DFT results

PBEsol+DMFT gives barium manganese germanide (BaMn2Ge2) (space group I4/mmm) (-2% (001) biaxial strain) a largest lasting moment of a d shell in the paramagnet of 2.411 μB and a largest instantaneous moment of a d shell of 2.920 μB.

PBEsol+DMFT gives intermetallic Ta2W3Ni (space group C2) (P = 8 GPa) a largest lasting moment of a d shell in the paramagnet of 0.081 μB, a largest instantaneous moment of a d shell of 1.061 μB and a mass enhancement of the quasiparticles of 1.076.

PBEsol+DMFT predicts that the neutral manganese vacancy (V_Mn) in titanium manganese antimonide (TiMn2Sb) (space group Fm-3m) (supercell size: 32 atoms) has a largest lasting moment of a d shell in the paramagnet of 2.275 μB and a largest instantaneous moment of a d shell of 2.872 μB.

PBEsol+DMFT predicts that intermetallic Fe2NiGa (space group F-43m) has a largest lasting moment of a d shell in the paramagnet of 2.418 μB and a largest instantaneous moment of a d shell of 2.671 μB.